{"formula": "Cs2CdHgBr6", "sg": "#225", "xc": "PBE+D3(BJ)", "conventional cell volume [Å³]": 1388, "number of formula units Z": 4}
{"formula": "LiCaAgAl", "sg": "F-43m", "xc": "DFT (PBE)", "conventional cell volume (Z = 4) [Å³]": 324.5}
{"formula": "Y2FeNi9", "sg": "#71", "xc": "r2SCAN meta-GGA", "conventional cell volume (24 atoms) [Å³]": 322.3, "volume per atom [Å³]": 13.43}
{"formula": "Ge3N4", "sg": "P3m1", "xc": "r2SCAN meta-GGA", "conventional cell volume (Z = 1) [Å³]": 77.42}
{"formula": "rock-salt ZrN", "xc": "vdW-DF2", "conventional cell volume [Å³]": 103.5, "number of formula units Z": 4, "volume per atom [Å³]": 12.94}
{"formula": "SiO2", "sg": "#181", "xc": "non-SCC DFTB (tight binding)", "conventional cell volume (9 atoms) [Å³]": 117.2}
{"formula": "TaTiMn4", "sg": "#216", "xc": "AM05", "conventional cell volume (24 atoms) [Å³]": 297.1}
{"formula": "Cs2Pb2Cl3Br3", "sg": "#99", "xc": "DFT (PBEsol)", "conventional cell volume [Å³]": 380.5, "number of atoms in the cell": 10, "volume per atom [Å³]": 38.05}
{"formula": "HfTiMo", "sg": "#91", "xc": "DFT (PBE)", "conventional cell volume [Å³]": 220.8, "number of formula units Z": 4}
{"formula": "Mo2Cr3C2", "sg": "#12", "xc": "DFT (PBEsol)", "conventional cell volume (Z = 2) [Å³]": 143.8, "volume per atom [Å³]": 10.27}
{"formula": "Sr4Rh", "sg": "#64", "xc": "r2SCAN+rVV10", "conventional cell volume [Å³]": 878.0, "number of atoms in the cell": 20}
{"formula": "Al2AsBi", "sg": "#156", "xc": "DFT-LDA", "conventional cell volume (Z = 2) [Å³]": 213.0}
{"formula": "CaMgBr4", "sg": "P2/m", "xc": "r2SCAN+rVV10", "conventional cell volume (Z = 1) [Å³]": 176.8}
{"formula": "antifluorite K2SnCl6", "xc": "PET-OMat-S (machine-learned potential)", "conventional cell volume (36 atoms) [Å³]": 1080, "volume per atom [Å³]": 29.99}
{"formula": "TaV2Si6", "sg": "#21", "xc": "revTPSS", "conventional cell volume [Å³]": 235.6, "number of formula units Z": 2}
{"formula": "InGa2Al2P5", "sg": "#44", "xc": "PET-OMAD-S (machine-learned potential)", "conventional cell volume (20 atoms) [Å³]": 424.0, "volume per atom [Å³]": 21.20}
{"formula": "Cs3AsO4", "sg": "Imm2", "xc": "PBE0", "conventional cell volume [Å³]": 391.2, "number of formula units Z": 2, "volume per atom [Å³]": 24.45}
{"formula": "Li3TaSe4", "sg": "#121", "xc": "r2SCAN+rVV10", "conventional cell volume [Å³]": 395.2, "number of atoms in the cell": 16, "volume per atom [Å³]": 24.70}
{"formula": "AuCd2AlSe4", "sg": "#121", "xc": "DFT-LDA", "conventional cell volume [Å³]": 404.1, "number of atoms in the cell": 16}
{"formula": "InAl6Sb7", "sg": "#173", "xc": "r2SCAN+rVV10", "conventional cell volume (Z = 2) [Å³]": 835.8, "volume per atom [Å³]": 29.85}
{"formula": "cubic Laves phase EuPt2", "xc": "MACE-MPA-0 (machine-learned potential)", "conventional cell volume [Å³]": 475.0, "number of formula units Z": 8}
{"formula": "Ti2NiRuSb2", "sg": "I-42d", "xc": "r2SCAN meta-GGA", "conventional cell volume (24 atoms) [Å³]": 434.9}
{"formula": "Sm2CrN3", "sg": "Immm", "xc": "r2SCAN meta-GGA", "conventional cell volume [Å³]": 166.3, "number of atoms in the cell": 12, "volume per atom [Å³]": 13.86}
{"formula": "CdTe3", "sg": "#164", "xc": "r2SCAN+D4", "conventional cell volume [Å³]": 272.2, "number of formula units Z": 2, "volume per atom [Å³]": 34.02}
{"formula": "CoNiCu", "sg": "#156", "xc": "DFT (PBE)", "conventional cell volume (3 atoms) [Å³]": 33.68}
{"formula": "Ta2Nb2As7P", "sg": "P1", "xc": "PET-OMat-S (machine-learned potential)", "conventional cell volume [Å³]": 217.6, "number of formula units Z": 1}
{"formula": "Ra3BiI3", "sg": "#221", "xc": "r2SCAN+rVV10", "conventional cell volume (7 atoms) [Å³]": 375.8, "volume per atom [Å³]": 53.68}
{"formula": "Sc4Fe2InAl", "sg": "Pmmm", "xc": "PW91", "conventional cell volume [Å³]": 144.9, "number of formula units Z": 1}
{"formula": "CsCl-type NiGa", "xc": "PET-OMATPES (a learned potential that was trained on r2SCAN), at its own relaxed structure and not DFT's", "conventional cell volume (2 atoms) [Å³]": 23.82}
{"formula": "Ir5Pt6Cu4", "sg": "#164", "xc": "r2SCAN meta-GGA", "conventional cell volume (15 atoms) [Å³]": 210.6}
{"formula": "beta-brass (CuZn)", "xc": "DFT (PBEsol)", "conventional cell volume (2 atoms) [Å³]": 24.64}
{"formula": "InAl4Sb5", "sg": "#160", "xc": "MACE-MPA-0 (machine-learned potential)", "conventional cell volume (hexagonal axes) [Å³]": 931.1, "number of formula units Z": 3}